First-principles data

* orthorhombic Rh2IrPt2 [Immm]: r2SCAN permittivity at 633 nm (ε1) -32, permittivity at 633 nm (ε2) 29
* tetragonal TbFe4Al9Si6 [P42/nmc]: r2SCAN permittivity at 633 nm (ε1) 21, permittivity at 633 nm (ε2) 29
* Pd6Au5Sn [Immm]: r2SCAN permittivity at 633 nm (ε1) -9.0, permittivity at 633 nm (ε2) 17
* tetragonal Ni2FeAl [I4/mmm]: r2SCAN permittivity at 633 nm (ε1) 7.8, permittivity at 633 nm (ε2) 16
* Nb2CuZn [P4/mmm]: r2SCAN permittivity at 633 nm (ε1) 2.2, permittivity at 633 nm (ε2) 18
* tetragonal MgFeP [P4/nmm]: r2SCAN permittivity at 633 nm (ε1) 15, permittivity at 633 nm (ε2) 15
* Y3GaC [Imma]: r2SCAN permittivity at 633 nm (ε1) 4.5, permittivity at 633 nm (ε2) 17
* Ba2MgAg3 [Fmmm]: r2SCAN permittivity at 633 nm (ε1) -9.3, permittivity at 633 nm (ε2) 10